First-principles data

Crystal  Symmetry  Functional  Energy spacing of the two uppermost valence bands [eV]
Sr3PdGa10O20  C2/m  r2SCAN  0.24
TlLuS2  P63/mmc  r2SCAN+rVV10  0.86
Cs3In5Ga4  #119  r2SCAN  0.27
AcSbOS2  #129  r2SCAN+rVV10  0.00
vanadium dioxide fluoride  #62  r2SCAN+rVV10  0.00
Tl2ThTe3  C2/m  r2SCAN+rVV10  0.42
RbTbSe2  #166  r2SCAN+rVV10  0.00
Cd3Te2S  P3m1  r2SCAN+rVV10  0.00